Computed values

formula; symmetry; theory; remark; magnetic moment [μB per formula unit]
orthorhombic HoMgCu2Al2; C2221; r²SCAN; 4f moments left out; 0.00
cubic Fe2MnPd; Fm-3m; rVV10; -; 8.64
orthorhombic NaCd2GaTe4; Pmn21; r²SCAN; -; 0.00
tetragonal V2FePt9; P4/mmm; r²SCAN; -; 0.00